First-principles data

cubic CrMnRhGe [F-43m] by r2SCAN meta-GGA → ε1 at 633 nm 13, Im(ε) at 633 nm 18
L12 MnPt3 [Pm-3m] by r2SCAN meta-GGA → total magnetic moment per atom 1.14 Bohr magnetons per atom [expt.: saturation moment per atom = 1.01 μB (Cu3Au type, 0 K, ordered state)]
tetragonal CoRhAl2 [P4/mmm] by r2SCAN meta-GGA → intensity reflection coefficient at 450 nm 45 %, intensity reflection coefficient at 550 nm 46 %, intensity reflection coefficient at 633 nm 50 %, intensity reflection coefficient at 650 nm 50 %
tetragonal Cu4TeSe2S [I-4] by r2SCAN meta-GGA → occupation n_3d per Cu atom 9.6, centroid of the occupied Cu 3d PDOS (EF = 0) -2.69 eV, occupation n_5s per Te atom 1.8, centroid of the occupied Te 5s PDOS (EF = 0) -11.45 eV, occupation n_5p per Te atom 4.4, centroid of the occupied Te 5p PDOS (EF = 0) -2.91 eV
HfTiTa2Ge2 [I4mm], (100) surface, 5.7 Å film by DFT (PBEsol) → calculated band-gap energy 0.00 eV
YNiSb [F-43m], holes by HSE06 + SOC → Seebeck coefficient α for a doping density of 1e+18/cm³ at 900 K 29 uV/K, Seebeck coefficient α for a doping density of 1e+19/cm³ at 900 K 137 uV/K, Seebeck coefficient α for a doping density of 1e+20/cm³ at 900 K 188 uV/K, Seebeck coefficient α for a doping density of 1e+21/cm³ at 900 K 74 uV/K
monoclinic Ba2SrAl2Sb4 [C2/m] by r2SCAN+rVV10 → zz component of the Ba electric-field-gradient tensor in its principal axis system -1.15 ×10²¹ V/m², EFG asymmetry parameter η at the Ba site 0.80, magnitude of CQ(Ba) 6.58 MHz, frequency of the uppermost Ba NQR line 3.63 MHz, zz component of the Sr electric-field-gradient tensor in its principal axis system 5.72 ×10²¹ V/m², EFG asymmetry parameter η at the Sr site 0.04
cubic Nb6InGa [Pm-3], +2.4% uniaxial strain along [111] by DFT (PBEsol) → atomic volume 17.6 A^3/atom
Ca2PbBr6, Se_Br center (next to 1 Ca and 2 Pb) in a sheet, 1 in 18 by HSE06 hybrid DFT → energy of substitution 2.43 eV
SrAuIn2Ge [I4mm] by r2SCAN meta-GGA → unscreened plasma energy ħω_pl 4.4 eV, Fermi-surface rms of the electron group velocity 0.93 ×10⁶ m/s, electron–phonon coupling-weighted log-average phonon energy ħω_log 9.1 meV, coupling-weighted RMS phonon energy 12 meV, λ⟨(ħω)²⟩ 44 meV², phonon energy at which the cumulative electron-phonon coupling λ(ω) reaches half its total 9.5 meV
orthorhombic CsRbMnF5 [Pmmm] by PBEsol+DMFT → calculated band-gap energy 3.42 eV
monoclinic TaNb3AsP3 [Cm] by r2SCAN+SOC → D(E) averaged from about 0.4 eV below to about 0.4 eV above EF 0.212 states/eV per atom